First-principles data

GaAsP2 (space group Cm), 2D slab, 1-layer slab by PET-OMat-S+D3(BJ) (machine-learned potential) -> cleavage energy Ecl 0.7 J/m^2